Calculated properties

We ran DFT (LDA) on SiGe9 in I-4m2 (+0.8% uniaxial strain along [110]) and found that its lowest optical phonon at the zone centre (negative if imaginary) is 65.03 cm⁻¹.